DFT results

ScSbO4 (C2/m) was studied in HSE06, where its mean distance d<sub>avg</sub> of the 6 nearest atoms from the Sb site equals 1.983 Å.